According to VASP (RPBE), Pt/Ru(0001) under −1% strain at 160 °C and 10000 Pa (remark: counted from water less hydrogen) has an energy of O* of 1.95 eV.